DFT results

r2SCAN+rVV10 run on Na7Ge3Se7 (P-1) finished: unit-cell volume = 842.5 Å³, number of formula units Z = 2
DFT (r2SCAN) run on orthorhombic indium niobium oxide (In₂NbO₅) (Pbcn) finished: unit-cell volume (Z = 8) = 864.0 Å³
DFT (r2SCAN) run on TiMoSi2 (Pmc21) finished: unit-cell volume (64 atoms) = 912.6 Å³
PET-OMat-S (machine-learned potential) run on rhombohedral magnesium beryllium zinc sulfide (Mg₂BeZnS₄) (R3m) finished: unit-cell volume (hexagonal axes, Z = 6) = 966.7 Å³
r2SCAN+rVV10 run on L12 Mn₃Ge finished: unit-cell volume (4 atoms) = 53.42 Å³, volume per atom = 13.36 Å³
PET-MAD-S 1.6 (machine-learned potential) run on hexagonal Al₅C₃As (P6₃mc) finished: unit-cell volume = 244.8 Å³, number of formula units Z = 2
r2SCAN+U run on MoO3-II (P21/m) finished: unit-cell volume (Z = 2) = 103.8 Å³
MACE-MPA-0 (machine-learned potential) run on Ti3O (P312) finished: unit-cell volume = 325.2 Å³, number of atoms in the cell = 24, volume per atom = 13.55 Å³
hybrid DFT (HSE06) run on tetragonal ordered La₃In₀.₇₅Al₀.₂₅ (P4/mmm) finished: unit-cell volume = 523.8 Å³, number of atoms in the cell = 16
DFT-PBEsol run on cubic intermetallic CrMn₂Ni (Fm3̄m) (remark: doubtful) finished: unit-cell volume (Z = 4) = 179.9 Å³
DFT-PBE run on Ca2RuNbO6 (P4/mmm) finished: unit-cell volume = 125.5 Å³, number of formula units Z = 1
DFT-PBEsol run on triclinic thulium tantalum vanadium carbide (Tm₇Ta₈VC₁₆) (P1̄) finished: unit-cell volume (32 atoms) = 388.2 Å³